Computed values

Cr10WRe [C2/m, No. 12]
functional: WC
remark: doubtful: the run may have ended in a false, metastable or unconverged electronic or spin state
net magnetic moment: 0.00 μB per formula unit

PdCo6 [C2/m, No. 12]
functional: LDA (VWN)
remark: another spin order may be lower
net magnetic moment: 10.28 μB per formula unit

Bi2Ba2O5 [P21/m, No. 11]
functional: HSE06 hybrid DFT
net magnetic moment: 0.00 μB per formula unit

MnCoSrN2 [P1, No. 1]
functional: r2SCAN meta-GGA
net magnetic moment: 1.71 μB per formula unit

PaFr2Te3 [C2/m, No. 12]
functional: r²SCAN+rVV10
net magnetic moment: 0.00 μB per formula unit

Sc2SrO [R-3m, No. 166]
functional: r2SCAN meta-GGA
net magnetic moment: 0.00 μB per formula unit

Y3AlO [Pm-3m]
functional: r2SCAN meta-GGA
net magnetic moment: 0.00 μB per formula unit

BiHgBa [P3m1, No. 156]
functional: r2SCAN meta-GGA
net magnetic moment: 0.00 μB per formula unit

V3N2 [R-3, No. 148]
functional: DFT (PBE)
net magnetic moment: 0.00 μB per formula unit

Bi5Br7 [Cm, No. 8]
functional: vdW-DF-cx
net magnetic moment: 0.00 μB per formula unit

MnCaCl6 [C2, No. 5]
functional: BEEF-vdW
net magnetic moment: 3.00 μB per formula unit

ZnNiHf [P-62m, No. 189]
functional: DFT (PBE)
net magnetic moment: 0.00 μB per formula unit

CrMn2Br6 [Pnnm, No. 58]
functional: r²SCAN+U+rVV10
net magnetic moment: 0.00 μB per formula unit

Cu2SnTeSe2 [Imm2]
functional: r2SCAN meta-GGA
net magnetic moment: 0.00 μB per formula unit

BiThO6I [Pbca, No. 61]
functional: r²SCAN+D4
net magnetic moment: 0.00 μB per formula unit

WReO6 [Fm-3m]
functional: r2SCAN meta-GGA
net magnetic moment: 0.00 μB per formula unit

BiLaSrBaO6 [P-1, No. 2]
functional: r2SCAN meta-GGA
net magnetic moment: 0.00 μB per formula unit

MoTeO4 [Cmmm, No. 65]
functional: TPSS
remark: another spin order may be lower
net magnetic moment: 2.00 μB per formula unit

defect chalcopyrite Ga2ZnTe4 [I-4, No. 82]
functional: r²SCAN+rVV10
net magnetic moment: 0.00 μB per formula unit

AlPt4Fe3 [P4/mmm, No. 123]
functional: r2SCAN meta-GGA
net magnetic moment: 10.81 μB per formula unit

2H-FeAgO2 [P63/mmc, No. 194]
functional: r²SCAN+U
net magnetic moment: 0.00 μB per formula unit

ThAlTe3 [R-3, No. 148]
functional: r²SCAN+rVV10
net magnetic moment: 0.00 μB per formula unit

HfSe3 [P21/m]
functional: r2SCAN meta-GGA
net magnetic moment: 0.00 μB per formula unit

Li2Ni7O8 [P-3m1]
functional: r²SCAN+U
remark: the magnetic order is undecided
net magnetic moment: 2.00 μB per formula unit